DFT results

Calculations on body-centered cubic Nb with PBEsol yield a conventional cell volume (2 atoms) of 34.98 Å³.

Calculations on orthorhombic Fe5Pd6Ge [Immm] with r2SCAN yield a conventional cell volume of 333.6 Å³ and a number of atoms in the cell of 24.